Simulation summary

r2SCAN run on Ag₄BiSb (#216) finished: unscreened plasma frequency = 5.66 eV, r.m.s. Fermi speed = 9.08 ×10⁵ m/s, ρ0λ product = 14.7 ×10⁻¹⁶ Ω m²
r2SCAN run on Sc4Zr (Cmmm) finished: unscreened plasma frequency = 1.43 eV, r.m.s. Fermi speed = 1.47 ×10⁵ m/s, ρ0λ product = 38.7 ×10⁻¹⁶ Ω m², minimum plasma frequency = 1.30 eV, largest principal value of ωp = 1.55 eV, figure of merit ρλ along the optimal transport axis = 32.5 ×10⁻¹⁶ Ω m²
r2SCAN run on Ca₂IrCuAl (#44) finished: unscreened plasma frequency = 4.34 eV, r.m.s. Fermi speed = 5.90 ×10⁵ m/s, ρ0λ product = 16.5 ×10⁻¹⁶ Ω m², minimum plasma frequency = 2.91 eV, largest principal value of ωp = 5.98 eV, figure of merit ρλ along the optimal transport axis = 9.85 ×10⁻¹⁶ Ω m²
r2SCAN run on Nb5MoMn4 (P4/mmm) finished: unscreened plasma frequency = 4.91 eV, r.m.s. Fermi speed = 5.76 ×10⁵ m/s, ρ0λ product = 12.8 ×10⁻¹⁶ Ω m², minimum plasma frequency = 4.18 eV, largest principal value of ωp = 5.24 eV, figure of merit ρλ along the optimal transport axis = 11.3 ×10⁻¹⁶ Ω m²
r²SCAN+rVV10 run on SrCaAs₂ (#189) finished: unscreened plasma frequency = 0.27 eV, r.m.s. Fermi speed = 2.42 ×10⁵ m/s, minimum plasma frequency = 0.14 eV, largest principal value of ωp = 0.42 eV, figure of merit ρλ along the optimal transport axis = 914 ×10⁻¹⁶ Ω m²
r2SCAN run on Ti₄Co₂Al₅ (#10) finished: unscreened plasma frequency = 2.59 eV, r.m.s. Fermi speed = 3.31 ×10⁵ m/s, ρ0λ product = 25.4 ×10⁻¹⁶ Ω m², minimum plasma frequency = 1.70 eV, largest principal value of ωp = 3.49 eV, figure of merit ρλ along the optimal transport axis = 15.0 ×10⁻¹⁶ Ω m²
r2SCAN run on Ti₁₂InSn₃ (#47) finished: unscreened plasma frequency = 2.36 eV, r.m.s. Fermi speed = 2.62 ×10⁵ m/s, ρ0λ product = 24.3 ×10⁻¹⁶ Ω m², minimum plasma frequency = 2.32 eV, largest principal value of ωp = 2.39 eV, figure of merit ρλ along the optimal transport axis = 23.3 ×10⁻¹⁶ Ω m²
r2SCAN run on EuAl₄ (#139) finished: unscreened plasma frequency = 3.89 eV, r.m.s. Fermi speed = 6.30 ×10⁵ m/s, ρ0λ product = 22.4 ×10⁻¹⁶ Ω m², minimum plasma frequency = 2.90 eV, largest principal value of ωp = 4.30 eV, figure of merit ρλ along the optimal transport axis = 19.3 ×10⁻¹⁶ Ω m²
r2SCAN run on V3PdC (C2/m) finished: unscreened plasma frequency = 2.02 eV, r.m.s. Fermi speed = 1.58 ×10⁵ m/s, ρ0λ product = 20.8 ×10⁻¹⁶ Ω m², minimum plasma frequency = 1.63 eV, largest principal value of ωp = 2.47 eV, figure of merit ρλ along the optimal transport axis = 15.3 ×10⁻¹⁶ Ω m²
r2SCAN run on LaRuZn₂ (#11) finished: unscreened plasma frequency = 3.28 eV, r.m.s. Fermi speed = 3.51 ×10⁵ m/s, ρ0λ product = 17.6 ×10⁻¹⁶ Ω m², minimum plasma frequency = 2.88 eV, largest principal value of ωp = 3.65 eV, figure of merit ρλ along the optimal transport axis = 15.1 ×10⁻¹⁶ Ω m²
r2SCAN run on Sc2ZrGaC (P4/mmm) finished: unscreened plasma frequency = 3.19 eV, r.m.s. Fermi speed = 4.31 ×10⁵ m/s, ρ0λ product = 21.0 ×10⁻¹⁶ Ω m², minimum plasma frequency = 2.91 eV, largest principal value of ωp = 3.68 eV, figure of merit ρλ along the optimal transport axis = 16.3 ×10⁻¹⁶ Ω m²
r2SCAN run on Sm₃Rh₂ (#148) finished: unscreened plasma frequency = 1.93 eV, r.m.s. Fermi speed = 2.45 ×10⁵ m/s, ρ0λ product = 34.8 ×10⁻¹⁶ Ω m², minimum plasma frequency = 1.91 eV, largest principal value of ωp = 1.98 eV, figure of merit ρλ along the optimal transport axis = 32.8 ×10⁻¹⁶ Ω m²